[hybrid DFT (HSE06)] La₂Y₃ScS₉ (space group P3m1, no. 156): theoretical band gap Eg = 2.4 eV
[r2SCAN+rVV10] Sn₄Sb₂TeSe (space group Fmm2, no. 42): R at λ = 450 nm = 71 %, R at λ = 550 nm = 73 %, R at λ = 633 nm = 70 %, R at λ = 650 nm = 70 %
[r2SCAN + spin-orbit coupling] PtGeSe (space group Pca2₁, no. 29) (remark: The undoped crystal's own electrons and holes change the coefficient by 10 μV/K or more up to 10¹⁸ per cm³ at 600 K and up to 10¹⁹ at 900 K, and the second set's often at heavier doping and lower temperature too. Those values, of which some even have their sign reversed, hang on the gap, and on giving electrons and holes the same relaxation time. r2SCAN usually makes a gap too narrow. HSE06 gives these bands a gap of 0.86 eV): thermopower S (undoped, a direction, 300 K) = -271 μV K⁻¹, thermopower S (undoped, a direction, 600 K) = -152 μV K⁻¹, thermopower S (undoped, a direction, 900 K) = -109 μV K⁻¹, Sb (undoped, 300 K) = 12 μV K⁻¹, Sb (undoped, 600 K) = -3 μV K⁻¹, Sb (undoped, 900 K) = -18 μV K⁻¹
[DFT (r2SCAN)] CaAl₂Si₂ (space group P3̄m1, no. 164): R at λ = 450 nm = 52 %, R at λ = 550 nm = 47 %, R at λ = 633 nm = 43 %, R at λ = 650 nm = 43 %
[DFT (r2SCAN)] Mo₂CrRh₉ (space group P4/mmm, no. 123): g(EF) = 0.74 per eV per atom
[PET-OMat-S (machine-learned potential)] In₂Ga₃AlAs₆ (space group P2, no. 3), neutral V_In center, vs. pure elements, 24 atoms/cell: ΔEf = 3.0 eV
[HSE06 + spin-orbit coupling] Ca₂ZnP₂ (space group Cmc2₁, no. 36): intrinsic S at T = 900 K (DOS scattering model) = -699 μV K⁻¹
[hybrid DFT (HSE06)] TlMnMoF₆ (space group P3̄1c, no. 163): maximum absolute site-projected moment within Mn spheres = 4.30 Bohr magnetons, maximum absolute site-projected moment within Mo spheres = 1.77 Bohr magnetons
[r2SCAN with HSE06 band edges] Be₂GeSiAs₄ (space group I4̄, no. 82), V_Si center: transition level ε(+1/0) measured from the VBM = 0.12 eV, transition level ε(+1/0) measured down from the CBM = 1.13 eV
[DFT (r2SCAN)] CaSb10O10S6 (space group C2/c): electron effective mass along a direction 4° from [100] = 1.4 m_e, b-axis electron effective mass = 2.0 m_e, electron effective mass in a direction tilted 4 degrees from the perpendicular to the ab plane = 6.5 m_e
[r2SCAN+rVV10] La₄YAu₂Bi (space group C2/m, no. 12), neutral V_Bi center: net moment change per monovacancy (ΔM_vac) = 0.00 Bohr magnetons
[r2SCAN shifted to the HSE06 gap] CdAu2F12 (space group C2/c): optical absorption edge at 1 μm⁻¹ (direct transitions only) = 4.34 eV, theoretical E_onset − Eg = 0.16 eV, optical absorption edge at 10 μm⁻¹ (direct transitions only) = 4.53 eV, α_direct at λ = 589 nm = 0.00 per μm, photovoltaic efficiency limit of a 0.5 μm film from direct optical transitions = 0.0 %
[DFT (r2SCAN)] Ti₃CuGa₂ (space group Cmmm, no. 65): d ln μ/d ln V of the magnetic moment μ = 0.86, bulk modulus = 126 GPa
[r2SCAN+rVV10] C10H12O3 (space group P-1): electron density-of-states effective mass = 2.7 m_e, effective conduction band density of states (300 K) = 1.1e+20 per cm³, energy distance from the lowest conduction band to the next = 0.32 eV, mh* = 7.2 m_e, hole DOS effective mass = 6.2 m_e, effective DOS Nv (T = 300 K) = 3.9e+20 per cm³
[DFT (r2SCAN)] Tl3CeBr2Cl6 (space group P2/m): non-SOC r2SCAN band gap = 0.24 eV
[r2SCAN+rVV10] La2Sc2Sb2P (space group I4/mmm): mean Bader charge on lanthanum atoms = 1.37 e, mean Bader charge on scandium atoms = 1.51 e, mean Bader charge on antimony atoms = -1.85 e, mean Bader charge on phosphorus atoms = -2.07 e
[DFT (r2SCAN)] Na₃TaO₄ (space group C2/m, no. 12): highest phonon frequency at q = 0 for the cell used in the calculation = 722.6 cm-1
[r2SCAN+U shifted to the HSE06 gap] Fe₅V(PO₄)₆ (space group P1, no. 1): theoretical E_onset − Eg = 0.01 eV, optical absorption edge at 10 μm⁻¹ (direct transitions only) = 2.87 eV, α_direct at λ = 589 nm = 0.91 per μm, photovoltaic efficiency limit of a 0.5 μm film from direct optical transitions = 9.1 %
[DFT (r2SCAN)] Hf₃TiIn₂C₂ (space group P3m1, no. 156): ħω_p = 3.96 eV, root mean square (RMS) electron velocity on the Fermi surface = 6.41 ×10⁵ m/s, ρ·λ = 20.6 ×10⁻¹⁶ Ω m², lowest plasma frequency ωp = 1.82 eV, largest principal plasma frequency = 4.67 eV, product of resistivity and electron mean free path along the most favourable axis = 15.1 ×10⁻¹⁶ Ω m²
[r2SCAN+U] Ca₂VWO₆ (space group P2₁/c, no. 14): stiffness matrix element C44 = 91.1 GPa, stiffness matrix element C55 = 76.9 GPa, stiffness matrix element C66 = 102 GPa, stiffness matrix element C15 = -0.7 GPa, stiffness matrix element C25 = -7.1 GPa, stiffness matrix element C35 = 12.1 GPa
[r2SCAN with HSE06 band edges] Cu₂MgO₄ (space group I4₁/a, no. 88), V_Cu center (remark: further charges may be stable): ZPL position for hole capture by a center of charge +1 = 1.27 eV
[DFT (LDA)] Na₂LiO₃ (space group Cm, no. 8) (remark: doubtful: it includes the strain energy of another functional's geometry): formation energy from the elements = -1.4 eV/atom
[HSE06 + spin-orbit coupling] TlCuPS3 (space group P21/c), electrons: Seebeck coefficient at 900 K and a carrier concentration of 1e+18 cm⁻³ = -608 μV K⁻¹, Seebeck coefficient at 900 K and a carrier concentration of 1e+19 cm⁻³ = -411 μV K⁻¹, Seebeck coefficient at 900 K and a carrier concentration of 1e+20 cm⁻³ = -230 μV K⁻¹, Seebeck coefficient at 900 K and a carrier concentration of 1e+21 cm⁻³ = -92 μV K⁻¹
[r2SCAN+rVV10] Ba3Pd4Bi2As2 (space group P-3m1): R at λ = 450 nm = 44 %, R at λ = 550 nm = 43 %, R at λ = 633 nm = 40 %, R at λ = 650 nm = 41 %
[DFT (r2SCAN)] Ba₂Zn₄Al₂SiGe (space group Amm2, no. 38), -2.25% uniaxial strain parallel to [001]: distance from Ge to its farthest first-shell neighbor = 2.693 Å, mean strain normal to the load axis = 0.752 %
[DFT (r2SCAN)] Fe6Ni5Pd (space group Cmmm): ρ × λ (worst axis) = 9.91 ×10⁻¹⁶ Ω m², spin polarization of the current = 52 %
[DFT (r2SCAN)] MgIn₂O₄ (space group Imma, no. 74): electron density-of-states effective mass = 0.25 m_e, effective conduction band density of states (300 K) = 3e+18 per cm³, energy distance from the lowest conduction band to the next = 2.99 eV, mh* = 3.2 m_e, hole DOS effective mass = 3.6 m_e, effective DOS Nv (T = 300 K) = 1.7e+20 per cm³
[HSE06 + spin-orbit coupling] junction between Sn₀.₁₂₅Si₀.₈₇₅ and Si₀.₃₄₃₇₅Ge₀.₅₆₂₅Sn₀.₀₉₃₇₅, coherently strained to (001)-oriented Ge: conduction-band edge of Si0.34375Ge0.5625Sn0.09375 above that of Sn0.125Si0.875 = 0.459 eV, theoretical bandgap of Si₀.₃₄₃₇₅Ge₀.₅₆₂₅Sn₀.₀₉₃₇₅ = 0.843 eV
[hybrid DFT (HSE06)] MgZrBi₂ (space group P4/mmm, no. 123): theoretical band-gap energy (incl. SOC) = 0.00 eV
[DFT (r2SCAN)] La₂MnScS₅ (space group Cmc2₁, no. 36): average volume per atom = 22 Å3/atom
[DFT (r2SCAN)] Ba₈AlRh₇F₄₀ (space group P1̄, no. 2): compression modulus = 56 GPa
[HSE06 + spin-orbit coupling] LiCaGaN₂ (space group P2₁/c, no. 14), electron carriers: largest ratio of power factor to scattering time at 300 K with a thermopower of at least 100 μV/K in magnitude = 2.2 ×10¹⁰ W/(m K² s), largest ratio of power factor to scattering time at 600 K with a thermopower of at least 100 μV/K in magnitude = 29 ×10¹⁰ W/(m K² s)